Computed values

Al2TiO5 (Pnnm, orthorhombic) by rigid-ion Morse (force field) → unit cell volume 377.0 Å³, number of atoms in the cell 32
Rb3Pd4F12 (R-3m, rhombohedral) by DFT-r2SCAN → unit cell volume (hexagonal axes) 1822 Å³, number of atoms in the cell 114, volume per atom 15.98 Å³
CaGeO2(OH)2 (Cc, monoclinic) by r2SCAN+rVV10 → unit cell volume (32 atoms) 329.6 Å³
HfNi2B2 (I4/mmm) by r2SCAN+rVV10 → unit cell volume 100.3 Å³, number of atoms in the cell 10, volume per atom 10.03 Å³
α-cristobalite SiO2 (P41212, tetragonal) by AM05 → unit cell volume (Z = 4) 160.7 Å³
LaIr3B2 (P6/mmm, hexagonal) by DFT-PBE → unit cell volume (6 atoms) 84.36 Å³
Ca2Cd2AsS2Cl (Imm2, orthorhombic) by PET-MAD-S 1.6 (machine-learned potential) → unit cell volume 386.8 Å³, number of formula units Z 2, volume per atom 24.18 Å³
SrPt4Si4 (I422) by DFT-r2SCAN → unit cell volume 326.5 Å³, number of formula units Z 2
Rb2CaSe2O8 (R-3m) by DFT-PBEsol → unit cell volume (hexagonal axes) 605.3 Å³, number of formula units Z 3
NiSb2O4 (P42/mbc) by r2SCAN+U → unit cell volume 423.4 Å³, number of atoms in the cell 28
AuAlS2 (P63/mmc, hexagonal) by r2SCAN+D4 → unit cell volume (8 atoms) 153.1 Å³
BaSr3Ge2Se8 (Pm, monoclinic) by DFT-PBEsol → unit cell volume (14 atoms) 394.2 Å³, volume per atom 28.16 Å³
RbKAgRhH6 (P3m1, trigonal) by r2SCAN+D3(BJ)-ATM+SOC → unit cell volume (10 atoms) 152.8 Å³
Ti2CO (P4/mmm, tetragonal) by DFT-HSE06 → unit cell volume 38.68 Å³, number of atoms in the cell 4, volume per atom 9.670 Å³
ordered Sr0.25Ca0.75S (P4/mmm, tetragonal) by WC → unit cell volume (8 atoms) 188.6 Å³
TlYSeS (P63mc, hexagonal) by r2SCAN+rVV10 → unit cell volume 217.0 Å³, number of atoms in the cell 8, volume per atom 27.12 Å³
Rb2NaMnF6 (I4/mmm, tetragonal) by PET-OMat-S (machine-learned potential) → unit cell volume 320.4 Å³, number of atoms in the cell 20
Ba2CoCuN (P4/mmm) by DFT (LDA) → unit cell volume 106.3 Å³, number of formula units Z 1, volume per atom 21.26 Å³
La4InGaN2 (P-6m2) by DFT-r2SCAN → unit cell volume 200.9 Å³, number of formula units Z 1
Ti3Cr2N5 (Immm, orthorhombic) by DFT-PBEsol → unit cell volume 179.3 Å³, number of atoms in the cell 20
AgGaSiSe4 (I-4, tetragonal) by r2SCAN+rVV10 → unit cell volume 348.6 Å³, number of atoms in the cell 14
Ba3Bi2TeO9 (P-3c1, trigonal) by vdW-DF-cx → unit cell volume (30 atoms) 490.5 Å³, volume per atom 16.35 Å³
AgCl2 (P2/c, monoclinic) by DFT-HSE06 → unit cell volume (12 atoms) 353.6 Å³
HfZr3Sn2As2 (P3m1, trigonal) by DFT-r2SCAN → unit cell volume (8 atoms) 178.1 Å³